First-principles data

Task: estimate the DFT-r2SCAN result for GaAl$_{2}$(PO$_{4}$)$_{3}$ [C2, No. 5].
Answer: maximum squared thickness-shear coupling factor 3.9 %, maximum clamped-film piezoelectric constant e$_{31}$,f 0.26 C/m2 and highest figure of merit for piezoelectric energy harvesting 1.5 GPa

Task: estimate the r2SCAN+rVV10 and r2SCAN result for ZnGa$_{2}$Te$_{2}$Se$_{2}$ [P1, No. 1].
Answer: maximum squared thickness-shear coupling factor 0.3 %, maximum clamped-film piezoelectric constant e$_{31}$,f 0.08 C/m2 and highest figure of merit for piezoelectric energy harvesting 0.07 GPa

Q: What does r2SCAN+rVV10 and r2SCAN give for smirnite (Bi$_{2}$O$_{2}$(TeO$_{3}$))?
A: The maximum squared thickness-shear coupling factor is 10.1 %, the maximum clamped-film piezoelectric constant e$_{31}$,f is 0.66 C/m2 and the highest figure of merit for piezoelectric energy harvesting is 2.4 GPa.

Q: What does DFT-r2SCAN give for Cd4BeS5 [I-4]?
A: The maximum squared thickness-shear coupling factor is 2.7 %, the maximum clamped-film piezoelectric constant e$_{31}$,f is 0.29 C/m2 and the highest figure of merit for piezoelectric energy harvesting is 1.0 GPa.

Task: estimate the r2SCAN and HSE06 result for La$_{3}$BeCrS$_{7}$ [P6$_{3}$, No. 173].
Answer: maximum squared thickness-shear coupling factor 6.9 %, maximum clamped-film piezoelectric constant e$_{31}$,f 0.63 C/m2 and highest figure of merit for piezoelectric energy harvesting 2.7 GPa

Task: estimate the r2SCAN and HSE06 result for Sr$_{2}$InTiS$_{5}$ [Cmc2$_{1}$, No. 36].
Answer: maximum squared thickness-shear coupling factor 1.5 %, maximum clamped-film piezoelectric constant e$_{31}$,f 0.10 C/m2 and highest figure of merit for piezoelectric energy harvesting 0.07 GPa

Task: estimate the r2SCAN+rVV10 and r2SCAN result for Sr2MgBiSb [Cmc21].
Answer: maximum squared thickness-shear coupling factor 16.2 %, maximum clamped-film piezoelectric constant e$_{31}$,f 0.96 C/m2 and highest figure of merit for piezoelectric energy harvesting 5.9 GPa

Q: What does r2SCAN+rVV10 and r2SCAN give for AgGaSnS$_{4}$ [I-4, No. 82]?
A: The maximum squared thickness-shear coupling factor is 3.6 %, the maximum clamped-film piezoelectric constant e$_{31}$,f is 0.29 C/m2 and the highest figure of merit for piezoelectric energy harvesting is 1.1 GPa.

Task: estimate the DFT-r2SCAN result for SrMg$_{2}$CrN$_{4}$ [Pmn2$_{1}$, No. 31].
Answer: maximum squared thickness-shear coupling factor 13.5 %, maximum clamped-film piezoelectric constant e$_{31}$,f 1.13 C/m2 and highest figure of merit for piezoelectric energy harvesting 11.8 GPa

Task: estimate the DFT-r2SCAN result for YP3O9 [Cc].
Answer: maximum squared thickness-shear coupling factor 1.2 %, maximum clamped-film piezoelectric constant e$_{31}$,f 0.23 C/m2 and highest figure of merit for piezoelectric energy harvesting 1.1 GPa

Q: What does DFT-r2SCAN give for Al$_{2}$CO [I-42d, No. 122]?
A: The maximum squared thickness-shear coupling factor is 0.3 %, the maximum clamped-film piezoelectric constant e$_{31}$,f is 0.21 C/m2 and the highest figure of merit for piezoelectric energy harvesting is 0.44 GPa.

Task: estimate the DFT-r2SCAN result for Zn$_{4}$P$_{6}$ON$_{12}$ [I-43m, No. 217].
Answer: maximum squared thickness-shear coupling factor 0.1 %, maximum clamped-film piezoelectric constant e$_{31}$,f 0.09 C/m2 and highest figure of merit for piezoelectric energy harvesting 0.1 GPa